{"compound": "Cu2 S2 Te1 Zr1", "space_group": "C2/m, #12", "method": "HSE06 + spin-orbit coupling", "undoped conductivity over relaxation time (third, 300 K) [×10¹⁸ per Ω m s]": 1.6e-06, "undoped conductivity over relaxation time (third, 600 K) [×10¹⁸ per Ω m s]": 0.0022, "undoped conductivity over relaxation time (third, 900 K) [×10¹⁸ per Ω m s]": 0.028}
{"compound": "Co2 Cr1 Mn1", "space_group": "P4/mmm, #123", "method": "r2SCAN", "magnetisation [T]": 1.79, "spin polarisation at Fermi level [%]": 91}
{"compound": "Br6 Fr2 In1 K1", "space_group": "Fm-3m, #225", "method": "r2SCAN+rVV10 shifted to the HSE06 gap", "refractive index at long wavelengths": 1.77, "electronic permittivity": 3.14, "refractive index at 589 nm": 1.81, "Abbe number": 29, "onset of direct absorption at 1 per μm [eV]": 4.09, "theoretical onset above band gap [eV]": 0.35}
{"compound": "O3-NaRhO2", "system": "H interstitial", "method": "HSE06", "transition level above valence band (+1/0) [eV]": 1.82, "transition level below conduction band (+1/0) [eV]": 1.39, "transition level above valence band (0/-1) [eV]": 2.56, "transition level below conduction band (0/-1) [eV]": 0.66}
{"compound": "Li2 O6 V3", "space_group": "P1, #1", "method": "r2SCAN+U shifted to the HSE06 gap", "theoretical onset above band gap [eV]": 0.04, "onset of direct absorption at 10 per μm [eV]": 2.11, "efficiency of an ideal solar cell 0.5 μm thick by direct absorption [%]": 20.3}
{"compound": "Ni1 O8 S2 Sn1", "space_group": "C2/m, #12", "method": "r2SCAN+U", "sizes of spin moments (with spin-orbit coupling, Ni) [μB]": 1.73}
{"compound": "YPt2B", "space_group": "P6222", "method": "r2SCAN", "absorption of a small sphere in water (400 to 700 nm) [μm²/μm³]": 15, "absorption of a small sphere in water (700 to 1350 nm) [μm²/μm³]": 4.7}
{"compound": "C3 Hf1 N1 Nb2 Ta1", "space_group": "P4/mmm, #123", "method": "linear response in r2SCAN", "electron-phonon coupling λ": 1.16}
{"compound": "Co3 Ni1 Y4", "space_group": "Pmm2, #25", "method": "r2SCAN", "resistivity times mean free path along worst axis [×10⁻¹⁶ Ω m²]": 69.9}
{"compound": "Ce3 K4 O8 V1", "space_group": "R-3m, #166", "method": "r2SCAN+U", "magnetic moment [μB per atom]": 0.31}
{"compound": "C2 Mo5", "space_group": "C2/c, #15", "system": "neutral vacancy on the C sublattice", "method": "r2SCAN with the RPA's correction", "energy of a vacancy of the most electronegative element with the RPA's correction [eV]": 1.41}
{"compound": "lanthanum(III) phosphate", "space_group": "Cmcm, #63", "method": "r2SCAN", "elastic constant (C44) [GPa]": 42.2, "elastic constant (C55) [GPa]": 11.8, "elastic constant (C66) [GPa]": 23.5}
{"compound": "TiMnRh2", "space_group": "P4/mmm", "method": "r2SCAN", "mean interband ε2 from 800 to 2500 nm": 40}
{"compound": "Nb2 Si1 Te4", "space_group": "P-1, #2", "method": "r2SCAN+rVV10", "electron mass (at 6° from a) [m_e]": 0.26, "electron mass (at 6° from c) [m_e]": 0.39, "electron mass (normal to the ac plane) [m_e]": 1.4}
{"compound": "Ru2 Ta1 Zr1", "space_group": "Fm-3m, #225", "method": "r2SCAN", "remark": "the magnetic order is undecided", "largest atomic moment [μB]": 0.22, "magnetisation [T]": 0.06, "size of the spin polarisation at Fermi level [%]": 46, "lead of parallel spins over the best other order [meV per magnetic atom]": 1}
{"compound": "Cd1 La1 O1 P1", "space_group": "R-3m, #166", "method": "r2SCAN", "energy above hull [meV/atom]": 0.0, "cohesive energy [eV/atom]": 4.80, "density [g/cm³]": 6.06}
{"compound": "Ca3Cr2O7", "space_group": "Cmc21", "method": "r2SCAN+U shifted to the HSE06 gap", "refractive index at long wavelengths": 2.31, "electronic permittivity": 5.35, "refractive index at 589 nm": 2.54, "birefringence at long wavelengths": 0.149, "birefringence at 589 nm": 0.227, "onset of direct absorption at 1 per μm [eV]": 2.46}
{"compound": "K2SrSnTe4", "space_group": "I-42m", "method": "r2SCAN+rVV10 shifted to the HSE06 gap", "theoretical onset above band gap [eV]": 0.68, "onset of direct absorption at 10 per μm [eV]": 2.58, "direct absorption at 589 nm [per μm]": 0.29, "efficiency of an ideal solar cell 0.5 μm thick by direct absorption [%]": 12.6}
{"compound": "ordered Sn0.25Si0.75SbS", "space_group": "P1, #1", "method": "HSE06+D3(BJ)", "theoretical band gap [eV]": 0.87}
{"compound": "V2Co3Pt4", "space_group": "C2/m", "method": "r2SCAN", "theoretical band gap [eV]": 0.00}
{"compound": "Ni1 O4 Te1", "space_group": "Imma, #74", "method": "r2SCAN+U+rVV10", "sizes of spin moments (with spin-orbit coupling, Ni) [μB]": 1.68}
{"compound": "Cs2(UO2)2(SO4)3", "space_group": "P-421m", "method": "r2SCAN + spin-orbit coupling", "r2SCAN gap with the coupling [eV]": 2.24}
{"compound": "Al1 Ce3 S6", "space_group": "Cmc2_1, #36", "method": "r2SCAN", "magnetic moment [μB per atom]": 0.30}
{"compound": "Fe2Ni3Ir2", "space_group": "C2/m", "method": "r2SCAN", "field gradient Vzz (Fe) [×10²¹ V/m²]": -1.58, "field gradient's asymmetry (Fe)": 0.36}